Simulation summary

| compound | symmetry | theory | remark | result |
|---|---|---|---|---|
| Bi3SbV4O16 | P2 | r²SCAN | - | cell volume 319.0 Å³; number of formula units Z 1 |
| ZrNi2Al5 | I4/mmm | PET-MAD-S 1.6 (machine-learned potential) | - | cell volume 230.8 Å³; number of atoms in the cell 16 |
| TiWPtCu | P4mm | RPBE | - | cell volume (Z = 1) 61.11 Å³; volume per atom 15.28 Å³ |
| NaLaHf2O6 | R3 | r2SCAN+rVV10 | - | cell volume (hexagonal axes) 395.4 Å³; number of atoms in the cell 30 |
| BaLa2O4 | Cmcm | MACE-MPA-0 (machine-learned potential) | - | cell volume 521.5 Å³; number of formula units Z 4; volume per atom 18.62 Å³ |
| Ni3S2 | R32 | r²SCAN | - | cell volume (hexagonal axes, Z = 3) 197.0 Å³ |
| V12Fe3Ni | Pmmm | r²SCAN | - | cell volume 199.8 Å³; number of formula units Z 1 |
| alpha-LiAlSi2O6 | - | HSE06+D3 | - | cell volume 380.8 Å³; number of atoms in the cell 40 |
| HfSnO4 | P-4m2 | MACE-MPA-0 (machine-learned potential) | - | cell volume 69.03 Å³; number of formula units Z 1; volume per atom 11.50 Å³ |
| ZrSi2N4 | Cc | GFN1-xTB (tight binding) | - | cell volume 328.6 Å³; number of formula units Z 4; volume per atom 11.74 Å³ |
| TaWO4 | Cm | r2SCAN+D3(BJ) | - | cell volume 142.3 Å³; number of atoms in the cell 12 |
| AlLa | Pm-3m | AM05 | - | cell volume (Z = 1) 53.52 Å³ |
| In2NbO3 | P21/c | r²SCAN | - | cell volume (24 atoms) 398.4 Å³ |
| tricobalt nitride (Co3N) | P6_322 | r²SCAN | doubtful | cell volume 76.13 Å³; number of atoms in the cell 8 |
| calcium metavanadate (CaV2O6) | C2/c | PET-OMAD-S+D3(BJ) (machine-learned potential) | - | cell volume 553.8 Å³; number of atoms in the cell 36; volume per atom 15.38 Å³ |
| Pt7Ag | Fm-3m | r²SCAN | - | cell volume (Z = 4) 493.7 Å³; volume per atom 15.43 Å³ |